[SG4] GeB (space group Iba2): cell volume = 203.2 Å³, number of atoms in the cell = 16, volume per atom = 12.70 Å³
[r2SCAN+rVV10] Ag3ScZrTe5 (space group C2/m): volume of the unit cell = 1043 Å³, number of atoms in the cell = 40
[HSE06 hybrid DFT] FeNi7 (space group Fm-3m): volume of the conventional unit cell (32 atoms) = 355.0 Å³, volume per atom = 11.09 Å³
[r2SCAN meta-GGA] HfCo4Ga3 (space group P4/mmm): cell volume (8 atoms) = 101.5 Å³